Calculated properties

Ca2ScAsO6 in R-3
functional: HSE06
net magnetic moment: 0.00 μB per formula unit